Formula; Symmetry; Theory; Degree of spin polarisation at the Fermi energy [%]
Ni4In2N; I4/mmm, no. 139; r2SCAN meta-GGA; -3